Calculated properties

OFR2 gives Mg3IrO6 (R-3) (biaxially strained by -1% in the (0001) plane) a spectral reflectance at 589 nm of 31.39 %, an index of refraction n for 589 nm light of 1.493, a 589 nm extinction coefficient of 1.578, an index of refraction n for 193 nm light of 1.955 and a 193 nm extinction coefficient of 1.347.